crystal, space group, functional, result
Pd2Ni2GeSi, P4mm, optPBE-vdW, cell volume V 81.47 Å³; number of atoms in the cell 6
Ca3MgSi2O8, P21/c, r2SCAN, unit cell volume (Z = 4) 655.2 Å³
Sr2NiP, R3m, r2SCAN+rVV10, "volume of the unit cell (hexagonal axes, Z = 3) 336.0 Å³; volume per atom 28.00 Å³"
YAsO, P4/nmm, r2SCAN+rVV10, volume of the unit cell (6 atoms) 95.40 Å³
Nb2RuAl3, P63/mmc, r2SCAN, unit cell volume (12 atoms) 185.4 Å³
NdIr2, Fd-3m, vdW-DF-cx, volume of the unit cell (Z = 8) 440.4 Å³; volume per atom 18.35 Å³
ordered Ga1.5Al0.5O3, Cm, HSE06, unit cell volume 203.8 Å³; number of atoms in the cell 20; volume per atom 10.19 Å³
ZrPdGe, Pnma, r2SCAN, unit cell volume (12 atoms) 205.6 Å³
TiTa4Mn5, P4/mmm, PBEsol, volume of the unit cell 136.4 Å³; number of formula units Z 1
Ir2FeGa, I4/mmm, r2SCAN, unit cell volume 109.6 Å³; number of formula units Z 2; volume per atom 13.70 Å³
SiGe, P63/mmc, GFN1-xTB (tight binding), unit cell volume (4 atoms) 74.36 Å³
PbGeO4, P21/c, r2SCAN, cell volume (Z = 2) 127.4 Å³
FePbF6, Fm-3m, r2SCAN+rVV10, unit-cell volume 569.9 Å³; number of formula units Z 4
TeF4, P212121, MACE-MPA-0+D3(BJ) (machine-learned potential), conventional cell volume 321.8 Å³; number of formula units Z 4
Te2As2S, R-3m, HSE06+D3, volume of the unit cell (hexagonal axes) 375.0 Å³; number of formula units Z 3; volume per atom 25.00 Å³
MnGa4O7, Cmcm, PBE+U, volume of the conventional unit cell (Z = 4) 637.0 Å³
TaNbCo2Ge2, P-4m2, HSE06, unit cell volume 89.82 Å³; number of atoms in the cell 6; volume per atom 14.97 Å³
half-Heusler ZrCoSb, -, r2SCAN, unit cell volume (12 atoms) 223.2 Å³
Cu2SnTe3, Imm2, rev-vdW-DF2, unit cell volume 360.0 Å³; number of atoms in the cell 12
TlCe2Se6, Immm, r2SCAN+rVV10, conventional cell volume (Z = 2) 509.2 Å³; volume per atom 28.29 Å³
Cr(BF4)F, C2/c, r2SCAN+rVV10, cell volume V (28 atoms) 354.2 Å³
Nb2Al3, Fdd2, r2SCAN, unit cell volume 650.4 Å³; number of atoms in the cell 40
Y2Ni2SiTe, R3m, LDA, "unit cell volume (hexagonal axes, 18 atoms) 336.0 Å³"
Be9Zn3As4Te6, C222, HSE06, unit-cell volume (44 atoms) 876.5 Å³